DFT results

r2SCAN run on CaLaMg10 (space group Pmmm) finished: single-crystal elastic constant C11 = 82.0 GPa, single-crystal elastic constant C12 = 17.2 GPa, single-crystal elastic constant C13 = 14.7 GPa, single-crystal elastic constant C22 = 66.3 GPa, single-crystal elastic constant C23 = 21.1 GPa, single-crystal elastic constant C33 = 69.0 GPa
r2SCAN run on Ta2RhIrSn2 (space group Pm) finished: single-crystal elastic constant C44 = 76.2 GPa, single-crystal elastic constant C55 = 76.3 GPa, single-crystal elastic constant C66 = 80.9 GPa, single-crystal elastic constant C15 = -6.6 GPa, single-crystal elastic constant C25 = 6.6 GPa, single-crystal elastic constant C35 = 0.0 GPa
r2SCAN run on tetragonal gallium titanium nitride GaTi₈N₄ (space group I4/m) finished: single-crystal elastic constant C16 = 42.6 GPa
r2SCAN run on triclinic Cu₂InAlSeS₃ (space group P1) finished: single-crystal elastic constant C11 = 100 GPa, single-crystal elastic constant C12 = 62.3 GPa, single-crystal elastic constant C13 = 64.7 GPa, single-crystal elastic constant C22 = 101 GPa, single-crystal elastic constant C23 = 64.8 GPa, single-crystal elastic constant C33 = 102 GPa